Within PBEsol, trigonal cadmium metaarsenate in P-31m, No. 162 is found to have a cell volume V (Z = 1) of 100.8 Å³.
α-ZrNI in Pmmn was studied in PET-MAD-S 1.6+D3(BJ) (machine-learned potential), where its volume of the unit cell equals 144.5 Å³, its number of formula units Z equals 2 and its volume per atom equals 24.08 Å³.